Computed values

We ran PET-OMat-S (machine-learned potential) on WV3O8 in P2/m, monoclinic (remark: doubtful: it relaxed to a cell whose proportions differ from the given one's by over 8%) and found that its shear modulus (Hill average) is 99.72 GPa, its Young's modulus (Hill average) is 255.4 GPa, its Poisson's ratio (Hill average) is 0.281, its longitudinal speed of sound in a polycrystal is 7.449 km/s, its transverse speed of sound in a polycrystal is 4.112 km/s and its elastic Debye temperature is 615.2 K.

We ran PET-OMat-S (machine-learned potential) on Y3Ni2Cu in P4/mmm, tetragonal and found that its shear modulus (Hill average) is 32.40 GPa, its Young's modulus (Hill average) is 85.61 GPa, its elastic constant C11 is 122.7 GPa, its elastic constant C12 is 58.92 GPa, its elastic constant C13 is 57.50 GPa and its elastic constant C33 is 124.4 GPa.

We ran DFT-PBEsol on CaAs2N4 in Cc, monoclinic and found that its shear modulus (Hill average) is 40.00 GPa, its Young's modulus (Hill average) is 101.2 GPa, its highest zone-centre vibration of the computed cell is 966.3 cm⁻¹, its Poisson's ratio (Hill average) is 0.265, its longitudinal speed of sound in a polycrystal is 5.412 km/s and its transverse speed of sound in a polycrystal is 3.061 km/s.

When AgZn2AlSe4 in Pm, monoclinic is calculated with DFT-PBEsol, the shear modulus (Hill average) is 20.16 GPa, the Young's modulus (Hill average) is 54.40 GPa, the Poisson's ratio (Hill average) is 0.349, the longitudinal speed of sound in a polycrystal is 4.106 km/s, the transverse speed of sound in a polycrystal is 1.978 km/s and the elastic Debye temperature is 231.4 K.